compound & space group & functional & Ca 3d partial density of states at the Fermi level per eV per Ca atom & Hf 5d partial density of states at the Fermi level per eV per Hf atom & N 2p partial density of states at the Fermi level per eV per N atom \\
\hline
Hf$_2$CaN$_3$ & Immm & r2SCAN & 0.46 & 0.59 & 0.052 \\